Computed values

Formula  Space group  Method  Result
UHg3Se2Cl6  #12  r2SCAN+rVV10  centroid of the occupied Se 4p PDOS (E_VBM = 0) -3.26 eV; 3p-projected electron count per Cl site in the occupied bands 5.4; centroid of the occupied Cl 3p PDOS (E_VBM = 0) -3.28 eV
Pb5MnS6  C2/m  r2SCAN+rVV10  centroid of the occupied S 3p PDOS (E_VBM = 0) -2.60 eV
MnNa2GeSe4  #82  r2SCAN+rVV10  centroid of the occupied Se 4p PDOS (E_VBM = 0) -2.31 eV
SnSbSe  #166  r2SCAN+rVV10  centroid of the occupied Sb 5p PDOS (E_VBM = 0) -3.94 eV; 4p-projected electron count per Se site in the occupied bands 4.4; centroid of the occupied Se 4p PDOS (E_VBM = 0) -3.53 eV
UCs2TeI5  #107  r2SCAN+U  centroid of the occupied Te 5s PDOS (E_VBM = 0) -9.36 eV; 5p-projected electron count per Te site in the occupied bands 4.4; centroid of the occupied Te 5p PDOS (E_VBM = 0) -0.65 eV; 5p-projected electron count per I site in the occupied bands 5.3; centroid of the occupied I 5p PDOS (E_VBM = 0) -2.06 eV
RhBiBr6  #5  r2SCAN+rVV10  centroid of the occupied Br 4p PDOS (E_VBM = 0) -2.49 eV
CuTaPS5  P-1  r2SCAN+rVV10  centroid of the occupied S 3p PDOS (E_VBM = 0) -4.01 eV
RbMgSbS3  P21/m  r2SCAN+rVV10  centroid of the occupied S 3p PDOS (E_VBM = 0) -1.84 eV